rubidium indium hafnium oxide RbInHfO4 in Pm, no. 6 by r2SCAN => volume of the unit cell (7 atoms) 121.2 Å³
Al2BAs3 in P3m1 by LDA => unit-cell volume 116.0 Å³, number of atoms in the cell 6
intermetallic FeRh4In5 in P4/mmm, no. 123 by r2SCAN => conventional cell volume 165.2 Å³, number of atoms in the cell 10
CrTiNbN3 in I4mm by r2SCAN (remark: not the ground state; doubtful) => unit cell volume (Z = 2) 117.9 Å³
intermetallic Mg2ScPd9 in R-3m, no. 166 by MACE-MPA-0 (machine-learned potential) => cell volume V (hexagonal axes) 631.8 Å³, number of formula units Z 3, volume per atom 17.55 Å³
C8H12S4 in P-1, no. 2 by rVV10 => volume of the unit cell (Z = 1) 261.0 Å³, volume per atom 10.87 Å³
strontium palladium germanide Sr2Pd2Ge in Fdd2, no. 43 by r2SCAN => volume of the conventional unit cell (40 atoms) 956.8 Å³, volume per atom 23.92 Å³
tungsten tin silicide WSnSi in Cmcm, no. 63 by LDA => unit-cell volume 193.3 Å³, number of atoms in the cell 12
Hg4ZnS5 in I-4m2 by SevenNet-0 (machine-learned potential) => cell volume 512.5 Å³, number of atoms in the cell 20, volume per atom 25.63 Å³
indium gallium aluminum arsenide InGa3AlAs5 in Imm2, no. 44 by r²SCAN+D4 => unit-cell volume (20 atoms) 471.9 Å³
PbNi(SeO3)2 in Pnma by r²SCAN+U => unit cell volume (40 atoms) 550.8 Å³
MgP2O6 in P42/mnm by PBEsol => unit cell volume 145.2 Å³, number of atoms in the cell 18
zinc copper indium sulfide ZnCu2In2S5 in P1, no. 1 by PBEsol => volume of the conventional unit cell 408.4 Å³, number of formula units Z 2, volume per atom 20.42 Å³
scandium aluminum indium nitride Sc8AlInN10 in P2/m, no. 10 by LDA => cell volume V 215.9 Å³, number of formula units Z 1
barium copper phosphide BaCu6P2 in P4/mmm, no. 123 by r2SCAN => volume of the unit cell (Z = 1) 144.1 Å³
NiTi in P21/m by PET-OMat-S (machine-learned potential) => unit cell volume (4 atoms) 54.91 Å³